DFT (PBEsol) predicts that VNi6Si in P4/mmm, no. 123 has a volume of the conventional unit cell (8 atoms) of 84.61 Å³ and a volume per atom of 10.58 Å³.

PET-MAD-S 1.6+D3(BJ) (machine-learned potential) gives C5N4 in R3c, no. 161 a volume of the conventional unit cell (hexagonal axes, 54 atoms) of 856.0 Å³.

r2SCAN meta-GGA gives Ta2Si3As in Cmcm, no. 63 a volume of the conventional unit cell of 372.0 Å³, a number of formula units Z of 4 and a volume per atom of 15.50 Å³.

SCAN+rVV10 predicts that WMo in P42/mmc has a volume of the conventional unit cell of 126.1 Å³, a number of formula units Z of 4 and a volume per atom of 15.77 Å³.

r2SCAN meta-GGA gives EuOs2P2 in I4/mmm, no. 139 a volume of the conventional unit cell (10 atoms) of 176.6 Å³.

DFT (PBEsol) predicts that Ga2In4AsSb5 in Pmm2, no. 25 has a volume of the conventional unit cell of 377.3 Å³, a number of atoms in the cell of 12 and a volume per atom of 31.44 Å³.

PET-OMAD-S (machine-learned potential) predicts that SrGe2 in R-3m, no. 166 has a volume of the conventional unit cell (hexagonal axes) of 455.4 Å³ and a number of atoms in the cell of 18.

rev-vdW-DF2 predicts that Bi4Te4SeS in P2/m, no. 10 has a volume of the conventional unit cell of 322.6 Å³ and a number of atoms in the cell of 10.